DFT results

Within the study of a defect (r2SCAN+rVV10, against HSE06's band edges, with one trapped carrier's self-interaction removed), aluminum incorporated on the silicon sublattice in Be2 Br4 S2 Si1 in Fdd2 is found to have a defect's formation energy in mid-gap, under the growth that favours it of 0.51 eV.
Lithium incorporated on the cadmium sublattice in HgCd2Se3 (mercury cadmium selenide) in Cc was studied in the study of a defect (r2SCAN+rVV10, against HSE06's band edges), where its defect's formation energy in mid-gap, under the growth that favours it equals 0.43 eV and its defect's formation energy in mid-gap on its cheapest site, under the growth that favours it equals 0.43 eV.